DFT results

crystal; space group; case; theory; remark; result
BaFeSi3; I4mm; -; r2SCAN meta-GGA; -; interband ε_2 averaged over 800–2500 nm 35
CdMg₅O₆; #12; interstitial O (Oᵢ), in the growth that favours it most; r²SCAN with HSE06 band edges; further charges may be stable; "ΔE_f(q = 0) with the Fermi energy at the VBM 2.96 eV; ΔE_f(q = -1) with the Fermi energy at the VBM 6.33 eV; ΔE_f(q = -2) with the Fermi energy at the VBM 10.16 eV"
CaGe₄LaNi₄; #123; -; r2SCAN meta-GGA; -; incompressibility 104 GPa
CsNaLiNiO2; I-4m2; -; GGA-PBEsol; -; volume 15.9 A^3/atom
MnP-type tungsten phosphide; -; +5.4% shear strain between [001] and [100]; GGA-PBEsol; -; "electronic density of states near the Fermi level (within about 0.2 eV) 0.414 states/eV per atom; elastic strain energy 24.36 meV atom⁻¹; shear stress 9.865 GPa"
Au₃Ca₄In; #25; -; r2SCAN meta-GGA; -; "interband contribution to ε_2 at 0.5 eV 75; interband contribution to ε_2 at 0.75 eV 49; interband contribution to ε_2 at 1 eV 27; interband contribution to ε_2 at 1.25 eV 20; interband contribution to ε_2 at 1.5 eV 14; interband contribution to ε_2 at 2 eV 6.8"
thallium(I) sulfide; #157; -; r²SCAN with spin–orbit coupling; -; "spin-splitting energy ΔE (VB) 9 meV; conduction band spin-splitting energy 11 meV"
Cu₃O₁₄P₄Zn; #14; -; r²SCAN+U; -; "principal component of the electric field gradient at the zinc site -16.8 ×10²¹ V/m²; EFG asymmetry parameter η at the Zn site 0.23; magnitude of the Zn quadrupole coupling constant 49.5 MHz; highest NQR transition frequency for Zn 14.7 MHz"
CrF₆MgTl; #46; -; r²SCAN+U shifted to the HSE06 gap; -; "static index of refraction (electronic only) 1.56; high-frequency dielectric constant 2.44; RI at 589 nm 1.58; birefringence Δn at long wavelengths 0.008; optical birefringence at 589 nm 0.009; Abbe coefficient 52"
GeInIr; #62; -; r2SCAN meta-GGA; -; "minimum Ir–Ge interatomic distance 2.55 angstrom; minimum Ir–In interatomic distance 2.82 angstrom"
Ce₃LaRb₄S₈; #166; at 600 K; r²SCAN+rVV10; -; "median mean free path Λ of thermal energy carriers 13 nm; median group velocity of heat-carrying phonons 2.1 km s⁻¹; τ_median of heat-conducting phonons 5.5 ps"
GaLa₂Pd₄Sn₃; #115; -; r2SCAN meta-GGA; -; "La 5d orbital occupancy per atom 2.0; mean energy of the filled lanthanum 5d states measured from the Fermi level -2.14 eV; La 4f orbital occupancy per atom 0.1; mean energy of the filled lanthanum 4f states measured from the Fermi level -1.70 eV; Pd 4d orbital occupancy per atom 9.3; mean energy of the filled palladium 4d states measured from the Fermi level -3.34 eV"